Computed values

crystal & space group & functional & calculated band gap of the nonpolar reference structure [eV] \\
\hline
Sr$_{10}$O$_{25}$P$_{6}$ & No. 143 & DFT (r2SCAN) & 2.93 \\
indium metaphosphate & No. 9 & DFT (r2SCAN) & 5.47 \\
strontium zinc oxide & No. 33 & DFT (r2SCAN) & 2.87 \\
gadolinium indate & No. 185 & DFT (r2SCAN) & 2.29 \\
Mg$_{4}$Se$_{3}$S & No. 31 & r2SCAN+rVV10 & 2.89 \\